Calculated properties

Formula & Symmetry & System & Theory & Remark & Result \\
\hline
InAs (110) with a Zn$_{2}$SnO$_{4}$ (010) [spinel (110)] overlayer & - & - & r2SCAN+rVV10 & - & work of separation 1.55 J/m²; shortest distance across the interface 2.11 Å; dipole-induced potential shift at the interface -0.0562 eV \\
I-4 ZnAl2Se4(100) on F-43m ZnSe(100) & - & - & r2SCAN+rVV10 & - & work of separation 1.62 J/m²; shortest distance across the interface 2.34 Å; dipole-induced potential shift at the interface -0.397 eV \\
SrAuF6 & P-1 & - & r2SCAN shifted to the HSE06 gap & - & index of refraction at 589 nm along a principal axis tilted 41° from b 1.80; refractive index at 589 nm for light polarized at 10° to a 1.83; index of refraction at 589 nm along a principal axis tilted 49° from b 2.38 \\
CoRuGaGe & F-43m & - & r2SCAN meta-GGA & - & shear modulus 48.4 GPa; Young's modulus of elasticity 134 GPa; negative ratio of transverse to axial strain 0.39; mass density 9.81 g cm⁻³; modulus of hydrostatic compression 196 GPa; Ranganathan–Ostoja-Starzewski anisotropy index 0.10 \\
Sr$_{2}$IrPt$_{3}$Ga$_{4}$ & P-4m2 & - & r2SCAN meta-GGA & - & real part of the dielectric constant at a wavelength of 633 nm -6.4; imaginary permittivity ε″ at 633 nm 19 \\
Fe$_{3}$Al$_{2}$Si$_{3}$ & P-1 & As atom occupying a Si lattice site (As$_{\mathrm{Si}}$), site 2i at 0.46 0.59 0.65, in the growth that favours it most & r2SCAN with HSE06 band edges & further charges may be stable & formation energy for E$_{F}$ in the middle of the band gap 1.64 eV \\
B$_{2}$AsP & P-4m2 & vacant P site (Va$_{\mathrm{P}}$) & HSE06 hybrid DFT & - & (0/−) CTL above the VBM 0.61 eV; (0/−) CTL below the CBM 1.19 eV; (−/2−) CTL above the VBM 1.17 eV; (−/2−) CTL below the CBM 0.64 eV \\
I-42m Cu2HgGeS4(110) on R-3m GeSb2Te4(0001) & - & - & r2SCAN+rVV10 with HSE06 band edges & - & hole barrier from Cu$_{2}$HgGeS$_{4}$ into GeSb$_{2}$Te$_{4}$ -0.792 eV \\